First-principles data

r2SCAN+U gives Al2La3NiO9 (space group P-3m1, trigonal) a real dielectric function ε_1(633 nm) of 3.3 and a dielectric loss factor ε″ at 633 nm wavelength of 1.1.
LDA predicts that Pb2CdSe3 (space group P-3m1) has a calculated min. direct gap of 0.296 eV.
r2SCAN with HSE06 band edges gives a Va(O) center in double perovskite DyNbO6Sr2 (on the 4e position, fractional coordinates 0.18, 0.02, 0.27) (remark: further charges may be stable) a number of unpaired electrons in the +2 charge state of 0.00, a number of unpaired electrons in the +1 charge state of 1 and a number of unpaired electrons in the 0 charge state of 0.00.
a dielectric-dependent hybrid with spin–orbit coupling gives β-In0.25Ga1.75O3/β-Al0.75In0.5Ga0.75O3 on β-Al0.25In0.25Ga1.5O3(010) (remark: this method failed a lab check: barrier for holes) a band offset VBM(first layer) − VBM(second layer) of -0.0530 eV.